Calculated properties

CGe (R3m) by CHGNet 0.3.0 (machine-learned potential) -> volume of the conventional unit cell (hexagonal axes) 659.2 Å³, number of atoms in the cell 54
BNi2 (I4/mcm) by r2SCAN -> volume of the conventional unit cell 102.4 Å³, number of atoms in the cell 12, volume per atom 8.530 Å³
As4B5Sb (R3m) by PBEsol -> volume of the conventional unit cell (hexagonal axes, Z = 3) 434.6 Å³
Al5Co3MnNi (R3m) by r2SCAN -> volume of the conventional unit cell (hexagonal axes) 362.4 Å³, number of atoms in the cell 30, volume per atom 12.08 Å³
CoGe (Pnma) by r2SCAN -> volume of the conventional unit cell 104.4 Å³, number of atoms in the cell 8
CoMo (R-3m) by MACE-MPA-0 (machine-learned potential) (remark: not the ground state) -> volume of the conventional unit cell (hexagonal axes, 6 atoms) 80.09 Å³, volume per atom 13.35 Å³
NTiZr (C2/m) by r2SCAN -> volume of the conventional unit cell 172.7 Å³, number of formula units Z 4, volume per atom 14.39 Å³
MgO6Ta2 (P4_2/mnm) by PBE -> volume of the conventional unit cell (18 atoms) 210.9 Å³, volume per atom 11.72 Å³
Al3GaNP3 (Amm2) by PBEsol -> volume of the conventional unit cell 283.7 Å³, number of atoms in the cell 16, volume per atom 17.73 Å³
Ba2HfZrS6 (P-3m1) by PBE -> volume of the conventional unit cell 258.7 Å³, number of formula units Z 1
InMo3N5 (C2/m) by r2SCAN -> volume of the conventional unit cell (Z = 12) 1637 Å³, volume per atom 15.16 Å³
BaSrAuBi (F-43m) by LDA -> volume of the conventional unit cell (Z = 4) 501.4 Å³